Calculated properties

Compound & Symmetry & System & Theory & Remark & Result \\
\hline
Al$_{5}$Ni$_{2}$Ti & I4/mmm & neutral interstitial C (C$_\text{i}$), 32-site supercell & r²SCAN & - & DOS within ~0.4 eV of E$_{F}$ 0.302 states/eV per atom \\
HfPd$_{6}$Ge$_{4}$ & P$\bar{6}$m2 & - & HISS & - & DOS within ~0.4 eV of E$_{F}$ 0.227 states/eV per atom \\
L10 IrNb & - & In replacing Nb (In$_\text{Nb}$), site fraction 1/16 & r²SCAN & - & DOS within ~0.4 eV of E$_{F}$ 0.747 states/eV per atom \\
Ga$_{4}$CoCa & Pmma & - & GGA-PBEsol & - & DOS within ~0.4 eV of E$_{F}$ 0.324 states/eV per atom; Hill-averaged shear modulus G$_{H}$ 50.46 GPa; Hill-averaged Young's modulus 125.4 GPa; VRH Poisson's ratio 0.242; longitudinal wave velocity of the polycrystalline aggregate 4.862 km/s; shear sound speed (polycrystalline) 2.836 km/s \\
PtCo$_{2}$Fe & P4mm & neutral Co vacancy (V$_\text{Co}$) (next to 8 Co and 4 Fe), 32-site supercell & GGA-PBEsol & - & DOS within ~0.4 eV of E$_{F}$ 1.028 states/eV per atom; spin polarization near the Fermi level -48.35 %; total spin moment m$_{s}$ of the cell 49.46 Bohr magnetons; largest single-site spin moment (m$_{max}$) 2.800 Bohr magnetons \\
IrRuO$_{4}$ & Pmn2$_{1}$ & - & MS1 & - & DOS within ~0.4 eV of E$_{F}$ 0.437 states/eV per atom \\
AlInTe$_{3}$ & R3m & Co replacing Al (Co$_\text{Al}$), site fraction 1/7 & HSE & doubtful: the result may have an error that comes from the set-up or the analysis & DOS within ~0.4 eV of E$_{F}$ 0.023 states/eV per atom \\
Ta6W5Ru & Immm & - & LDA & - & DOS within ~0.4 eV of E$_{F}$ 0.549 states/eV per atom \\
ordered Mo$_{0.5}$W$_{2.5}$Si & P$\bar{4}$m2 & - & GGA-PBEsol & - & DOS within ~0.4 eV of E$_{F}$ 0.441 states/eV per atom; Hill-averaged shear modulus G$_{H}$ 147.7 GPa; Hill-averaged Young's modulus 379.2 GPa; ω$_{max}$(Γ) of the simulation cell 334.0 cm^-1; excess enthalpy over a mechanical mixture of Pm$\bar{3}$n Mo$_{3}$Si and Pm$\bar{3}$n W$_{3}$Si -1.854 meV atom⁻¹; VRH Poisson's ratio 0.283 \\
ordered Mg$_{0.5}$Cd$_{0.5}$Sc$_{4}$Zr & I4/mmm & - & HISS & - & DOS within ~0.4 eV of E$_{F}$ 0.962 states/eV per atom \\
Sn$_{4}$SbAs$_{2}$ & I$\bar{4}$2m & - & r2SCAN+SOC & - & DOS within ~0.4 eV of E$_{F}$ 0.319 states/eV per atom \\
Pt$_{10}$RhIr & C2/m & - & LDA & - & DOS within ~0.4 eV of E$_{F}$ 1.464 states/eV per atom; excess enthalpy over a mechanical mixture of Cmmm RhPt$_{5}$ and Cmmm IrPt$_{5}$ -1.490 meV atom⁻¹ \\